tetragonal Ga7As6P (I-4m2, tetragonal) by PBEsol => formation energy per atom -0.32 eV atom⁻¹
tetragonal Rb2SeO2F4 (I4/mmm, tetragonal) by HSE06 => lowest zone-center optical phonon frequency (negative if imaginary) 35.36 cm-1
monoclinic Na2BaSrB2O6 (Cm, monoclinic), ε_biax = +2% in the (100) plane, all other strains zero by r²SCAN => energy difference ΔE with respect to the unstrained lattice 4.948 meV atom⁻¹, mean biaxial stress (tension positive) 3.226 GPa
orthorhombic barium metaniobate (BaNb2O6) (Pmma, orthorhombic) by r²SCAN (remark: has imaginary modes) => most imaginary phonon frequency -208 cm-1, ω_max 927 cm-1, highest zone-center longitudinal optical phonon frequency 897 cm-1
TiNi12Sn3 (P4/mmm) by r²SCAN => calculated band gap 0.00 eV
tetragonal Fr2Rb2OAt2 (I4/mmm, tetragonal) by r2SCAN+rVV10 => energy above the convex hull 12 meV atom⁻¹, calculated density 5.58 g/cm3, formation energy per atom including spin-orbit coupling -1.337 eV atom⁻¹
amorphous In–Al–Si–Sn–O (14.1 at.% In, 8.5 at.% Al, 7.4 at.% Si, 7.1 at.% Sn and 62.9 at.% O) by r2SCAN+rVV10 (remark: a learned potential made the glass; this method failed its lab check; its conductivities tend to be low) => κ_AF at 300 K 0.731 W/m·K, α(300 K) 0.309 mm²/s
monoclinic MgIBr (P2_1/m, monoclinic) by r2SCAN+rVV10 => electron effective mass perpendicular to the ab plane 0.28 m_e, electron effective mass along b 0.28 m_e, conduction-band effective mass along a 0.38 m_e
Fr2LiMnH6 (P-3m1) by r²SCAN => energy above the convex hull 0.0 meV atom⁻¹, calculated density 4.98 g/cm3, formation energy per atom including spin-orbit coupling -0.269 eV atom⁻¹
tetragonal MgGa2GeN4 (I-42m, tetragonal), point defect Sb_Ge, in the growth environment that most promotes this defect by r2SCAN with HSE06 band edges (remark: further charges may be stable) => formation energy for E_F in the middle of the band gap 1.92 eV
trigonal PrCrTeO6 (P-31c, trigonal) by HSE06 => high-frequency dielectric constant ε_∞ 3.77, refractive index 1.94, birefringence magnitude 0.121, optical reflectivity at photon energies below E_g 0.102, α_e 13.6 Å³ per formula unit
C-type lutetium pyrosilicate, point defect H_i by HSE06 => E(+/−) - E_VBM 4.36 eV, E_CBM - E(+/−) 2.18 eV
Bi2In11Se16 (R-3m) by r2SCAN+rVV10 => formation energy per atom -0.56 eV atom⁻¹
orthorhombic ordered Cd0.6Hg0.4Te(100) (Imm2, orthorhombic), film thickness 4.6 Å by HSE06 => surface ionization energy 5.68 eV
NaAlSe2 (P-3m1) by LDA => elastic stiffness c13 22.22 GPa, elastic stiffness c33 93.93 GPa, elastic stiffness c44 26.15 GPa, Poisson's ratio (Voigt–Reuss–Hill average) 0.247, aggregate compressional wave velocity V_P 4.817 km/s, transverse wave speed c_T in a polycrystalline solid 2.793 km/s
rhombohedral Cr6C3N (R3, rhombohedral) by r²SCAN => magnetic moment 0.30 μB/atom